According to DFT-r2SCAN, BiGaTeO6 (P312) (at 600 K) has a 50% thermal conductivity accumulation frequency of 66 cm^-1 and a 90% thermal conductivity accumulation frequency of 333 cm^-1. According to r2SCAN+rVV10, monoclinic VSc$_{2}$Te$_{4}$ (Cm) (at 600 K) has a 50% thermal conductivity accumulation frequency of 44 cm^-1 and a 90% thermal conductivity accumulation frequency of 82 cm^-1. At the r2SCAN+rVV10 level, triclinic BaSbSe$_{2}$F (P$\bar{1}$) (at 300 K) shows a 50% thermal conductivity accumulation frequency of 32 cm^-1 and a 90% thermal conductivity accumulation frequency of 188 cm^-1. At the DFT-r2SCAN level, monoclinic sodium yttrium oxide (NaYO$_{2}$) (C2/c) (at 600 K) shows a 50% thermal conductivity accumulation frequency of 67 cm^-1 and a 90% thermal conductivity accumulation frequency of 241 cm^-1.